First-principles data

We ran PBEsol on BaYAgTe3 (Cmcm, #63) and found that its unit-cell volume is 742.2 Å³ and its number of formula units Z is 4. When ScInO3 (Pmn21, #31) is calculated with PBEsol, the cell volume V is 220.2 Å³ and the number of formula units Z is 4. When zirconium(IV) telluride (R-3m, #166) is calculated with r2SCAN+D3(BJ), the cell volume (hexagonal axes) is 564.8 Å³ and the number of formula units Z is 6. When MnFe2Co (P-6m2, #187) is calculated with PBE (remark: doubtful), the unit cell volume is 42.39 Å³ and the number of atoms in the cell is 4. When Ca2WVO6 (P21/c, #14) is calculated with PBE+U, the unit cell volume (20 atoms) is 245.4 Å³. We ran PBEsol on In3AlAs2Sb2 (Amm2, #38) and found that its cell volume (32 atoms) is 956.3 Å³. When Ti2Zr2GeSi (P4mm) is calculated with HISS, the unit cell volume is 107.7 Å³ and the number of atoms in the cell is 6. We ran PBE+D3(BJ) on Bi4Se3Te3 (P2/m) and found that its volume of the conventional unit cell (10 atoms) is 309.4 Å³. When orthorhombic praseodymium scandium oxide is calculated with PBE, the unit cell volume (Z = 4) is 267.0 Å³. We ran r2SCAN on K2Pd(NO3)4 (P21/c, #14) and found that its unit cell volume (38 atoms) is 560.1 Å³. When FeCo2 (Cmcm) is calculated with EAM (force field), the volume of the unit cell is 134.5 Å³ and the number of atoms in the cell is 12. When Sn2GeSiO8 (Cmmm, #65) is calculated with PBEsol, the cell volume is 248.7 Å³, the number of formula units Z is 2 and the volume per atom is 10.36 Å³. We ran SevenNet-l3i5 (machine-learned potential) on ordered Rb0.6Na0.4Br (I4/mmm, #139) and found that its cell volume V (20 atoms) is 756.2 Å³. When TlMnNpCl6 (P-31c) is calculated with r2SCAN+U+rVV10, the unit-cell volume is 546.3 Å³ and the number of formula units Z is 2. We ran PBE on CsNi2Te2 (I4/mmm, #139) and found that its unit-cell volume (Z = 2) is 273.5 Å³ and its volume per atom is 27.35 Å³. We ran PBEsol on InAl2N2P (Cm) and found that its unit-cell volume (Z = 2) is 182.0 Å³. When TmPt4Al (I4/mmm) is calculated with r2SCAN, the cell volume V is 382.6 Å³ and the number of atoms in the cell is 24. We ran r2SCAN+rVV10 on In6IrO12 (R-3, #148) and found that its volume of the conventional unit cell (hexagonal axes, 57 atoms) is 691.4 Å³ and its volume per atom is 12.13 Å³. When ordered Ba0.5Sr0.5Te (R-3m, #166) is calculated with r2SCAN+D3(BJ), the unit cell volume (hexagonal axes) is 480.3 Å³ and the number of atoms in the cell is 12. When Ga5Al3N8 (R3m, #160) is calculated with r2SCAN, the volume of the conventional unit cell (hexagonal axes) is 529.0 Å³, the number of formula units Z is 3 and the volume per atom is 11.02 Å³. We ran r2SCAN on chromium tetraboride (Im-3m, #229) and found that its volume of the conventional unit cell (Z = 2) is 93.80 Å³. When La2Ni2I (Cmmm, #65) is calculated with r2SCAN, the volume of the unit cell (Z = 2) is 259.0 Å³. When chalcopyrite TlCuSe2 is calculated with r2SCAN, the unit cell volume (16 atoms) is 411.0 Å³. We ran r2SCAN on Li2BeCl4 (Fd-3m, #227) and found that its volume of the conventional unit cell is 987.3 Å³ and its number of formula units Z is 8.